MnCr$_3$Al$_4$B$_4$ in No. 8 / PET-OMat-S (machine-learned potential) / unit cell volume: 275.9 Å³ / number of formula units Z: 2 / volume per atom: 11.50 Å³
SO3 in R-3c / PBE / unit cell volume (hexagonal axes, 24 atoms): 194.4 Å³
MgCdZn2O4 in Amm2 / PBEsol / unit cell volume (16 atoms): 215.4 Å³
Li2Ce2MgIr2 in Cmmm / r2SCAN / unit cell volume: 316.8 Å³ / number of formula units Z: 2
HgZnSSe in No. 156 / Stillinger-Weber (force field) / unit cell volume: 96.04 Å³ / number of atoms in the cell: 4
Ti$_{13}$Sn$_8$N$_7$ in No. 160 / r2SCAN / unit cell volume (hexagonal axes, 84 atoms): 1250 Å³
LaCuNCl in No. 160 / PW91 / unit cell volume (hexagonal axes, Z = 3): 285.8 Å³
KAgF$_3$ in No. 221 / r2SCAN / unit cell volume: 80.45 Å³ / number of formula units Z: 1 / volume per atom: 16.09 Å³
Ba$_2$SI$_2$ in No. 166 / r2SCAN+rVV10 / unit cell volume (hexagonal axes): 635.9 Å³ / number of atoms in the cell: 15 / volume per atom: 42.39 Å³
Cr3Si-type Nb$_3$Si / mBEEF / unit cell volume: 129.7 Å³ / number of atoms in the cell: 8
SrAg2GeS4 in I222 / PET-MAD-S 1.6 (machine-learned potential) / unit cell volume (16 atoms): 361.6 Å³
CuCr$_2$TeSe$_2$Cl in No. 76 / r2SCAN / unit cell volume: 602.8 Å³ / number of formula units Z: 4
BaCaCuAg in Amm2 / r2SCAN / unit cell volume (Z = 2): 239.5 Å³ / volume per atom: 29.94 Å³
CsLiSe in Cmcm / PET-MAD-S 1.6+D3(BJ) (machine-learned potential) / unit cell volume: 455.1 Å³ / number of formula units Z: 4 / volume per atom: 37.92 Å³
CoIn11Mo12O48 in Cm / r2SCAN+U / unit cell volume: 1728 Å³ / number of formula units Z: 2 / volume per atom: 12.00 Å³
CdCoF$_6$ in No. 148 / r2SCAN+U / unit cell volume (hexagonal axes, Z = 3): 299.5 Å³
HfTa3O6 in R-3 / PBEsol / unit cell volume (hexagonal axes, 60 atoms): 822.2 Å³
RbCoCl3 in P4/mmm / r2SCAN+rVV10 / unit cell volume (5 atoms): 114.4 Å³
W$_2$MoSi$_6$ in No. 21 / LDA / unit cell volume (Z = 2): 236.9 Å³
NiVSe$_3$ in No. 40 / r2SCAN+rVV10 / unit cell volume (20 atoms): 419.6 Å³ / volume per atom: 20.98 Å³
Rh3Cu3In2 in R-3m / PBE / unit cell volume (hexagonal axes, Z = 3): 363.6 Å³ / volume per atom: 15.15 Å³
RbKAgP in No. 11 / HSE06 / unit cell volume: 242.3 Å³ / number of atoms in the cell: 8
As$_2$I$_4$ in No. 2 / r2SCAN / unit cell volume (Z = 1): 251.2 Å³
Be3WN4 in P63mc / r2SCAN+rVV10 / unit cell volume: 141.9 Å³ / number of formula units Z: 2
Cs2RhBr2F4 in I4/mmm / r2SCAN+rVV10 / unit cell volume (18 atoms): 419.8 Å³
Ca$_2$CdBr$_6$ in No. 162 / vdW-DF3-opt2 / unit cell volume (9 atoms): 276.0 Å³
beta-V$_2$N in No. 162 / LDA / unit cell volume (Z = 3): 89.47 Å³
ScSb$_3$Se$_3$Te$_3$ in No. 6 / rVV10 / unit cell volume (10 atoms): 304.9 Å³
Ta$_4$AlC$_3$ MAX phase / AM05 / unit cell volume (Z = 2): 200.0 Å³ / volume per atom: 12.50 Å³
rock-salt EuSe in Fm-3m / PBE+D3 / unit cell volume: 217.1 Å³ / number of formula units Z: 4
PbO in No. 194 / PET-OMat-S (machine-learned potential) / unit cell volume (4 atoms): 72.06 Å³
B$_2$NP in No. 26 / r2SCAN / unit cell volume (Z = 2): 69.42 Å³